Computed values

formula, symmetry, functional, result
magnesium sesquicarbide (Mg₂C₃), #12, r2SCAN+rVV10, unit cell volume (10 atoms) 107.3 Å³
Au3TaTe4, P-43m, r2SCAN+rVV10, unit cell volume 239.8 Å³; number of atoms in the cell 8; volume per atom 29.97 Å³
Co, Pm-3n, r²SCAN, unit cell volume (8 atoms) 87.46 Å³; volume per atom 10.93 Å³
Cs₂HgSe₂, #55, r2SCAN+rVV10, unit cell volume 399.5 Å³; number of atoms in the cell 10
Cr₄IrRh₃, #139, MS-PBEl, unit cell volume 201.2 Å³; number of atoms in the cell 16
MgAl₂Se₄, #66, HSE06, unit cell volume (28 atoms) 656.2 Å³; volume per atom 23.44 Å³
Mg11GeTe8Se4, P1, HSEsol, unit cell volume 737.3 Å³; number of atoms in the cell 24
Mo₂V₂S₅Se₃, #156, PBE+D3(BJ), unit cell volume 214.2 Å³; number of atoms in the cell 12
Al, Fm-3m, LDA, unit cell volume 63.30 Å³; number of atoms in the cell 4
PbZn4S5, R3m, PET-OMAD-S+D3(BJ) (machine-learned potential), unit cell volume (hexagonal axes) 623.6 Å³; number of formula units Z 3; volume per atom 20.79 Å³
Ti₇Ge, #200, r²SCAN, unit cell volume (Z = 1) 133.5 Å³
lithium tetrabromoaluminate (LiAlBr₄), #115, r2SCAN+rVV10, unit cell volume (6 atoms) 148.3 Å³
Sr₂ZnO₂I₂, #12, MACE-MPA-0 (machine-learned potential), unit cell volume 354.4 Å³; number of atoms in the cell 14
ordered Ba₀.₁₂₅Sr₀.₈₇₅Sn₂, #6, PET-OMat-S (machine-learned potential), unit cell volume 819.3 Å³; number of atoms in the cell 24
Y2Ti2O4Se3, I4/mmm, HSE06, unit cell volume 377.5 Å³; number of formula units Z 2; volume per atom 17.16 Å³
BaSrPt₂In₄, #2, PBEsol, unit cell volume (16 atoms) 396.3 Å³; volume per atom 24.77 Å³
Y₂AsO, #166, r²SCAN, unit cell volume (hexagonal axes) 226.7 Å³; number of atoms in the cell 12
Fe₇Co, #10, PBEsol, unit cell volume (8 atoms) 87.30 Å³
Si₄C₃Ge, #25, rev-vdW-DF2, unit cell volume (8 atoms) 99.79 Å³; volume per atom 12.47 Å³
HfZr₂SnO₈, #2, SevenNet-l3i5 (machine-learned potential), unit cell volume (Z = 1) 156.1 Å³
Li₂CuSb, #216, r²SCAN, unit cell volume 249.8 Å³; number of atoms in the cell 16
tetragonal CoSe, P4/nmm, r2SCAN+rVV10, unit cell volume (4 atoms) 74.88 Å³
Ca₂Cu₄ZnGe₃, #115, r²SCAN, unit cell volume (10 atoms) 170.8 Å³
Ti2Se, Pnma, r²SCAN, unit cell volume 583.9 Å³; number of atoms in the cell 36